3C-silicon carbide (F-43m), interstitial Pd (Pd(i)) diffusion, q=0 by HSE06 => 3D migration barrier 1.93 eV
diamond-cubic carbon, interstitial vanadium diffusion, q=0, unpaired electrons: 1 by RPA+ on r²SCAN's orbitals => 3D migration barrier 2.05 eV
bixbyite indium(III) oxide (Ia-3), F–vacancy pair moving on the O sublattice, q=+1 by HSE06 (remark: r2SCAN's barrier changed by -0.48 eV from the smaller supercell to the larger, so it may not be converged in the cell's size; The final single points moved r2SCAN's barrier by +0.17 eV, so it depends on the k-points, or on which electronic state a run finds; At the lowest form or the saddle a carrier is only weakly bound, and spreads over much of the supercell) => 3D migration barrier 1.43 eV, maximum saddle-point energy of jumps in which the solute moves 1.12 eV
bixbyite yttria (Ia-3), interstitial Mn (Mn(i)) diffusion, q=+2, unpaired electrons: 5 by HSE06 => 3D migration barrier 0.71 eV
ZrSiO4, Ti migration by the interstitial mechanism, zircon-type, charge +4 by RPA+ on HSE06's orbitals (remark: In r2SCAN a form with the displaced host atom further from the guest, or the host further rearranged, lies up to 0.6 eV below the lowest compact form; this method missed its lab check) => migration energy Em parallel to [0 0 1] 0.67 eV
zinc-blende boron nitride (F-43m), Zr–vacancy pair moving on the B sublattice, q=-2 by HSE06 => 3D migration barrier 5.23 eV
MgO (magnesia), vacancy-mediated Mg self-diffusion, q=-2 by RPA+ on HSE06's orbitals (remark: not checked against measurements) => activation energy for one nearest-neighbor hop (2.97 Å) 2.06 eV
AlN, N migration by the vacancy mechanism, wurtzite, charge +3 by CCSD(T) embedded in RPA+ (remark: not checked against measurements) => activation energy for one nearest-neighbor hop (3.07 Å) 3.04 eV
zinc-blende boron arsenide, interstitial Ge (Ge(i)) diffusion, q=0 by HSE06 (remark: this method missed its lab check) => 3D migration barrier 2.03 eV
orthorhombic yttrium trifluoride (Pnma), interstitial Fe (Fe(i)) diffusion, q=+3, unpaired electrons: 5 by HSE06 => E_mig along [0 1 0] 1.78 eV
β-gallium(III) oxide (C2/m), interstitial F (F(i)) diffusion, q=-1 by HSE06 => E_mig along [0 1 0] 0.54 eV
β-silicon nitride, interstitial Zn (Zn(i)) diffusion, q=0 by RPA+ on r²SCAN's orbitals (remark: In this method r2SCAN's two structures are level within 0.03 eV, so they probably aren't its own minimum and saddle, and its own barrier may be higher; this method missed its lab check) => migration energy Em parallel to [0 0 1] 0.01 eV
ordered ferroelectric Hf0.5Zr0.5O2 (Pc), interstitial B (B(i)) diffusion, q=+3 by HSE06 => E_mig along [1 0 0] 0.81 eV
zinc-blende ZnS, interstitial Al (Al(i)) diffusion, q=+3 by RPA+ on r²SCAN's orbitals (remark: In r2SCAN a form with the displaced host atom further from the guest, or the host further rearranged, lies up to 0.3 eV below the lowest compact form; this method missed its lab check) => 3D migration barrier 1.82 eV
Ni (Fm-3m), Ta migration by the vacancy mechanism, fcc, on Ni's site, paired with a vacancy of Ni by r²SCAN => 3D migration barrier 1.17 eV, maximum saddle-point energy of jumps in which the solute moves 0.81 eV, Ea for diffusion 2.54 eV, monovacancy formation energy 1.52 eV, binding energy between a solute atom and a vacancy (positive if favourable) 0.15 eV
anatase titania, interstitial F (F(i)) diffusion, q=-1 by r²SCAN (remark: this method missed its lab check) => 3D migration barrier 0.16 eV